First-principles data

1. Pb2HfSnO6 (Fm-3m): SevenNet-l3i5 (machine-learned potential) volume of the conventional unit cell 567.3 Å³, number of formula units Z 4, volume per atom 14.18 Å³
2. Sc2InAuO6 (P-1, no. 2): PBEsol volume of the conventional unit cell (Z = 1) 116.4 Å³